Sc4Rh5Zn (space group P4/mmm); r²SCAN; elastic stiffness constant C<sub>11</sub> 257 GPa; elastic stiffness constant C<sub>12</sub> 108 GPa; elastic stiffness constant C<sub>13</sub> 104 GPa; elastic stiffness constant C<sub>33</sub> 269 GPa; elastic stiffness constant C<sub>44</sub> 62.8 GPa; elastic stiffness constant C<sub>66</sub> 70.1 GPa